DFT results

When AlB (C2/m) is calculated with DFT (r2SCAN), the conventional cell volume (Z = 72) is 1587 Å³.

When Sc2BeP2Te (P-6m2) is calculated with DFT (r2SCAN), the volume of the conventional unit cell is 145.1 Å³ and the number of atoms in the cell is 6.

We ran DFT (r2SCAN) on Nb2B3 (Cmcm) and found that its unit cell volume is 201.6 Å³ and its number of formula units Z is 4.

We ran DFT-PBEsol on BiAlPAs (Cc) and found that its volume of the conventional unit cell (16 atoms) is 385.6 Å³ and its volume per atom is 24.10 Å³.

When ScMgGdO4 (Pnma) is calculated with DFT (r2SCAN), the volume of the unit cell (Z = 4) is 322.8 Å³ and the volume per atom is 11.53 Å³.

We ran MACE-MPA-0+D3(BJ) (machine-learned potential) on ZrHfSi2O8 (Cmm2) and found that its unit cell volume is 242.7 Å³, its number of formula units Z is 2 and its volume per atom is 10.11 Å³.

When Ir4WMo3Zr4Hf4 (P-43m) is calculated with PET-MAD-S 1.6 (machine-learned potential), the unit cell volume is 284.8 Å³ and the number of formula units Z is 1.

When SrCa2N2 (P-3m1) is calculated with PET-OMat-S+D3(BJ) (machine-learned potential), the cell volume V (Z = 1) is 91.23 Å³.

We ran r2SCAN+rVV10 on Cd2CaP2 (P-3m1) and found that its unit cell volume is 110.3 Å³ and its number of atoms in the cell is 5.

We ran PET-OMAD-S (machine-learned potential) on PdPtSi (P4/nmm) and found that its unit cell volume (6 atoms) is 88.24 Å³.

When NiPt6Co2 (Fmmm) is calculated with DFT (r2SCAN), the volume of the conventional unit cell (Z = 4) is 503.3 Å³.

When Ti3Ta (I4/mmm) is calculated with TPSS, the unit cell volume is 138.0 Å³ and the number of atoms in the cell is 8.

We ran rVV10 on SbBO3 (P-1) and found that its volume of the unit cell is 139.1 Å³ and its number of formula units Z is 2.

When NiRu3Si4 (R3) is calculated with DFT-PBEsol, the conventional cell volume (hexagonal axes) is 298.5 Å³ and the number of atoms in the cell is 24.

We ran r2SCAN+rVV10 on SnGaPo (R-3m) and found that its unit cell volume (hexagonal axes, 18 atoms) is 605.3 Å³ and its volume per atom is 33.63 Å³.

When NbSi (Cmmm) is calculated with PET-OMAD-S (machine-learned potential), the unit-cell volume is 61.80 Å³ and the number of formula units Z is 2.